DFT results

At the PET-OMat-S (machine-learned potential) level, ZnGeSbP (I2₁2₁2₁) shows a unit cell volume (16 atoms) of 397.1 Å³.

At the vdW-DF-cx level, Sm(OH)Se·H₂O (Cm) shows a unit cell volume (Z = 2) of 185.1 Å³ and a volume per atom of 13.22 Å³.

According to MS2, MgAgP (P4/nmm) has a unit cell volume of 104.1 Å³, a number of formula units Z of 2 and a volume per atom of 17.35 Å³.

At the PBEsol level, CaSr₄ (R3̄m) shows a unit cell volume (hexagonal axes) of 729.9 Å³, a number of formula units Z of 3 and a volume per atom of 48.66 Å³.

According to r2SCAN, Sc₅O₆ (C2/m) has a unit cell volume (Z = 2) of 254.5 Å³ and a volume per atom of 11.57 Å³.

According to rVV10, MoNbSe₄ (Pmma) has a unit cell volume (12 atoms) of 264.8 Å³.

According to r2SCAN, NpRh₂Ge₂ (I4/mmm) has a unit cell volume of 179.1 Å³ and a number of atoms in the cell of 10.

At the SevenNet-l3i5+D3(BJ) (machine-learned potential) level, ordered Ge₂.₅Si₀.₅N₄ (R3̄m) shows a unit cell volume (hexagonal axes, 42 atoms) of 409.7 Å³ and a volume per atom of 9.755 Å³.

According to r²SCAN+rVV10, Tl2ZrI8 (C2/m) has a unit cell volume (Z = 2) of 937.2 Å³.

At the PET-MAD-S 1.6 (machine-learned potential) level, potassium polonide (I4/mmm) shows a unit cell volume (Z = 2) of 288.0 Å³.

At the optB86b-vdW level, Tb4GaSbS9 (Aea2) shows a unit cell volume of 2606 Å³, a number of atoms in the cell of 120 and a volume per atom of 21.72 Å³.

According to r2SCAN, ThMn12-type YCo₁₂ has a unit cell volume (26 atoms) of 314.1 Å³.

At the r²SCAN+D3(BJ) level, C₁₀H₆As₄Se₄ (Fmmm) shows a unit cell volume (Z = 4) of 1662 Å³.

At the HSE06 level, Na₆VPS₈ (P4̄) shows a unit cell volume of 348.5 Å³ and a number of atoms in the cell of 16.

According to r²SCAN+U, Cr2Ti2O7 (P-1) has a unit cell volume (22 atoms) of 225.5 Å³ and a volume per atom of 10.25 Å³.

According to r2SCAN, La3Pt5Al6 (Pmmn) has a unit cell volume (28 atoms) of 541.8 Å³.

At the r²SCAN+rVV10 level, PtGeTe (P2₁3) shows a unit cell volume (12 atoms) of 246.6 Å³ and a volume per atom of 20.55 Å³.

According to r2SCAN, Ba₆AlBiSb (P6̄) has a unit cell volume (Z = 1) of 394.2 Å³.

At the LDA level, ScCdInO₄ (R3m) shows a unit cell volume (hexagonal axes, 21 atoms) of 277.2 Å³.

At the r²SCAN+rVV10 level, BaBe₂Cl₆ (C2) shows a unit cell volume (18 atoms) of 406.4 Å³.

According to rev-vdW-DF2, EuCd2P2 (P-3m1) has a unit cell volume of 113.7 Å³, a number of formula units Z of 1 and a volume per atom of 22.73 Å³.

At the r²SCAN+rVV10 level, FrTh₂As₃ (P3̄m1) shows a unit cell volume (Z = 1) of 198.8 Å³.

At the LDA level, NiIr₂O₆ (P4₂/mnm) shows a unit cell volume (Z = 2) of 176.4 Å³ and a volume per atom of 9.800 Å³.

According to r2SCAN, Zr2Fe3Ni (Pmma) has a unit cell volume (Z = 2) of 176.4 Å³ and a volume per atom of 14.70 Å³.